Computed values

Calculations on Pb2Y2O7 [Fd-3m] with r2SCAN yield a total magnetization of 0.00 μB per formula unit.
With r2SCAN, we obtain for Al2GeS [I-42d] a net moment per formula unit of 0.00 μB.
Calculations on Tl2AgNpCl8 [P2/m] with r²SCAN+U yield a total magnetic moment of 0.00 μB per formula unit.
With r2SCAN, we obtain for YFe2 [I41/amd] a net magnetic moment of 3.74 μB per formula unit.